formula & symmetry & functional & ⟨ε$_∞$⟩ & mean long-wavelength refractive index \\
\hline
SrCaMgSe$_3$ & C2/c, monoclinic & r2SCAN & 5.247 & 2.291 \\